First-principles data

According to r2SCAN, Zr9Al4O3 (P63/mmc, #194) has a ρλ product along the least favorable axis of 37.4 ×10⁻¹⁶ Ω m².
At the r²SCAN+U+rVV10 level, TlFe2AuCl8 (P-1) shows an electric field gradient V_zz at Tl of -8.46 ×10²¹ V/m², a quadrupole asymmetry parameter for thallium of 0.69, an electric field gradient V_zz at Fe of 4.65 ×10²¹ V/m² and a quadrupole asymmetry parameter for iron of 0.37.